{"formula": "ScWMo4", "sg": "C2/m", "xc": "DFT-r2SCAN", "energy above hull (E_hull) [meV atom⁻¹]": 41, "atomisation energy per atom [eV atom⁻¹]": 5.71, "electronic DOS g(EF) [per eV per atom]": 0.63, "Sommerfeld parameter γ from the bare DOS at EF [mJ/(mol K²)]": 8.88, "D_calc [g/cc]": 10.42, "ΔHf (incl. SOC) [eV atom⁻¹]": 0.043}